Calculated properties

CaAu2Zn5 in Immm, no. 71 by r²SCAN → ΔEf -0.3 eV per atom